DFT results

Q: What does PBEsol give for Sr2AuAl7 (P4mm)?
A: The near-Fermi-level density of states (DOS, window half-width ≈ 0.4 eV) is 0.306 states/eV per atom.

Q: What does r2SCAN+rVV10 with HSE06 band edges give for a Sn vacancy in 4H-SnS2 (under the most favorable growth conditions for the defect)?
A: The defect formation energy at mid-gap is 2.40 eV.

Task: estimate the r2SCAN with spin–orbit coupling result for double perovskite Cs2AgCrBr6.
Answer: magnetic anisotropy constant K -0.029 MJ/m³ and E_MAE -0.056 meV per magnetic atom

Q: What does HSE06 give for BaAs2N4 (I422)?
A: The volume is 17 A^3/atom.

Q: What does HSE06 give for a zinc divacancy in InGaZnO4 (P2/m) (compositionally ordered alloy) (remark: v_Zn–v_Zn(0) can rearrange into a lower defect; v_Zn–v_Zn can rearrange into a lower defect)?
A: The total magnetic moment in charge state 0 is 2 μ_B.

Task: estimate the r2SCAN result for Mg8CuAu2 (C2/m).
Answer: calculated band gap including spin-orbit coupling 0.00 eV

Q: What does r2SCAN+rVV10 give for a cubic ZnSe (110)/rock-salt MgO (100) junction?
A: The work of separation (WoS) is 0.291 J/m^2, the shortest nearest-neighbour distance across the interface is 2.91 Å and the interfacial dipole shift is 0.367 eV.

Q: What does r2SCAN give for SrPt4B (P6/mmm)?
A: The absorptive part of the interband relative permittivity at 0.5 eV is 45, the absorptive part of the interband relative permittivity at 0.75 eV is 38, the absorptive part of the interband relative permittivity at 1 eV is 32, the absorptive part of the interband relative permittivity at 1.25 eV is 37, the absorptive part of the interband relative permittivity at 1.5 eV is 28 and the absorptive part of the interband relative permittivity at 2 eV is 21.